Computed values

monoclinic Zr$_{2}$PtCo (P2$_{1}$/m) was studied in r2SCAN meta-GGA, where its volume of the unit cell equals 141.4 Å³ and its number of atoms in the cell equals 8.
tetragonal Y$_{2}$WO$_{6}$ (yttrium oxytungstate) (I-42m) was studied in GGA-PBE, where its volume of the unit cell equals 261.9 Å³ and its number of formula units Z equals 2.